Computed values

Crystal & Space group & System & Functional & Remark & Result \\
\hline
InGaZnO$_{4}$ & P2/m, no. 10 & pair made of an In monovacancy and Al at the Ga position (VIn–AlGa), chemically ordered alloy & r2SCAN & the host may rearrange around Al_Ga–v_In(0); Al_Ga–v_In can rearrange into a lower defect & metastable (0/-1) thermodynamic transition level above the valence band edge 0.13 eV \\
sapphire (Al$_{2}$O$_{3}$) & - & pair made of C at the O position and C at the O position (CO–CO) & r2SCAN & a level of C_O–C_O may be missing & metastable (+3/+2) thermodynamic transition level above the valence band edge -0.11 eV; metastable (-2/-3) thermodynamic transition level above the valence band edge 5.40 eV \\
monoclinic HfO$_{2}$ & P2$_{1}$/c, no. 14 & pair made of Sr at the Hf position and Mg at the Hf position (SrHf–MgHf) & r2SCAN & Mg_Hf–Sr_Hf(-4) may not be converged & metastable (-3/-4) thermodynamic transition level above the valence band edge 1.60 eV \\
h-BN & - & pair made of Mg at the B position and C at the B position (MgB–CB) & HSE06 & C_B–Mg_B(-2) has rearranged away from the named sites & metastable (-1/-2) thermodynamic transition level above the valence band edge 4.80 eV; metastable (-1/-2) thermodynamic transition level below the conduction band edge 0.75 eV \\